Calculated properties

According to r2SCAN, AuEr4Na3O32Pd24 in Im-3, No. 204 (remark: 4f moments left out) has a total magnetic moment of 0.00 μB per formula unit.
At the r2SCAN level, Cd2InLiSe4 in Pmn21, No. 31 shows a total spin moment of 0.00 μB/formula unit.
According to r2SCAN, Ba4Zr3O10 in I4/mmm has a net magnetic moment of 0.00 μB per formula unit.
At the r2SCAN level, PtZn3 in Pm-3m shows a magnetic moment of 0.00 μB/formula unit.
At the PBE level, CoFe2Mn in Pmmm, No. 47 (remark: doubtful; another spin order may be lower) shows a magnetic moment per formula unit of 2.54 μB.
According to r2SCAN, Fe3LaSn2 in P6/mmm, No. 191 (remark: another spin order may be lower) has a net moment per formula unit of 6.93 μB.
According to r2SCAN+rVV10, Sb4Si in P2/c, No. 13 has a magnetic moment of 0.00 μB/formula unit.
According to r2SCAN+U, NiO7P2 in P21, No. 4 has a net magnetic moment of 0.00 μB per formula unit.